Calculations on Ir<sub>5</sub>Fe in P-62m with r2SCAN meta-GGA yield an average Bader volume of Fe of 9.2 Å^3 and an average Bader volume of Ir of 14.9 Å^3.